We ran LDA on Al4P2AsSb (Pmm2) and found that its unit cell volume is 180.1 Å³, its number of atoms in the cell is 8 and its volume per atom is 22.51 Å³.